Calculated properties

| Formula | Space group | System | Functional | Remark | Result |
|---|---|---|---|---|---|
| monoclinic NiAu$_{5}$In$_{4}$ | C2/m, #12 | - | DFT (r2SCAN) | - | mean Bader charge (Ni) -0.34 e; mean Bader charge (Au) -0.48 e; mean Bader charge (In) 0.69 e |
| rhombohedral Cs$_{3}$Ce$_{3}$ThSe$_{8}$ | R$\bar{3}$m, #166 | - | r²SCAN+rVV10 | - | quadrupole coupling size (Th) 937 MHz; highest NQR line (Th) 281 MHz |
| orthorhombic CaZr$_{2}$TeO$_{8}$ | Cmmm, #65 | Zr-site vacancy | r²SCAN with HSE06 band edges | - | unpaired electrons (charge -3) 1; unpaired electrons (charge -4) 0.00 |
| monoclinic Zn$_{2}$Ga$_{2}$Al$_{3}$(100) | C2/m, #12 | 22.8 Å film | hybrid DFT (HSE06) | doubtful: it includes the strain energy of another functional's geometry | surface energy 0.8 J/m² |
| monoclinic CuFeAlO$_{4}$ | P2$_{1}$, #4 | - | r²SCAN+U and HSE06 | - | elastic constant (C44) 95.9 GPa; elastic constant (C55) 50.8 GPa; elastic constant (C66) 100 GPa; elastic constant (C15) 8.6 GPa; elastic constant (C25) -16.3 GPa; elastic constant (C35) 19.8 GPa |
| monoclinic BaIn$_{2}$(P$_{2}$O$_{7}$)$_{2}$ | C2/c, #15 | - | r²SCAN with spin–orbit coupling | - | valence spin splitting 0.00 meV; valence spin splitting coefficient α 0.00 eV Å; conduction spin splitting 0.00 meV; conduction spin splitting coefficient α 0.00 eV Å |
| hexagonal Hf$_{6}$FeSe$_{2}$ | P$\bar{6}$2m, #189 | - | DFT (r2SCAN) | - | log moment slope with log volume 5.00; hydrostatic bulk modulus 136 GPa |
| monoclinic Ag$_{2}$SiS$_{3}$ | Cc, #9 | -2% uniaxial strain along [010] | hybrid DFT (HSE06) | - | calculated smallest direct gap 2.494 eV; energy relative to the unstrained cell 1.625 meV/atom; uniaxial stress, positive in tension -1.177 GPa |
| rhombohedral InAl$_{2}$BAs$_{4}$(11$\bar{2}$0) | R3m, #160 | 3.9 Å film | DFT (r2SCAN) | - | mean distance to the nearest neighbour 2.264 Å; distance between the film's outermost nuclei 2.766 Å; shortest distance between two atoms 1.984 Å |
| Ag4O3 | I41/amd | - | DFT (r2SCAN) | - | density of states within about 0.4 eV of the Fermi level 0.415 states/eV per atom |
| monoclinic Ir$_{4}$Si$_{5}$ | P2$_{1}$/m, #11 | n-type carriers | HSE06 with spin–orbit coupling | - | Seebeck coefficient at 300 K (doping 1e+18 per cm³) -2 μV/K; Seebeck coefficient at 300 K (doping 1e+19 per cm³) -2 μV/K; Seebeck coefficient at 300 K (doping 1e+20 per cm³) -2 μV/K; Seebeck coefficient at 300 K (doping 1e+21 per cm³) 0 μV/K |
| ScFBrI | R3m | - | r²SCAN+rVV10 | - | calculated smallest direct gap 1.928 eV |
| triclinic K$_{2}$U$_{3}$Te$_{4}$O$_{18}$ | P$\bar{1}$, #2 | - | r²SCAN+rVV10 | - | density 6.29 g/cm³; energy above competing phases -16 meV/atom; cohesive energy 5.28 eV/atom |
| monoclinic Na$_{3}$AgCu$_{4}$O$_{8}$ | P2/m, #10 | - | r²SCAN+U | - | share of the heat-carrying phonons' scattering that is by four-phonon collisions at 300 K by the Boltzmann equation in r2SCAN+U 10.0 % |
| orthorhombic BaLaAgTeS$_{2}$ | Cmcm, #63 | - | r²SCAN+rVV10 | - | nearest neighbours (Ag–S) 2.54 Å; nearest neighbours (Ag–Te) 2.77 Å; nearest neighbours (La–S) 2.92 Å; nearest neighbours (Ba–S) 3.26 Å |
| cubic Si (111) with a rhombohedral La$_{2}$GeI$_{2}$ (0001) overlayer | - | - | r²SCAN+rVV10 | - | shortest distance across 3.45 Å |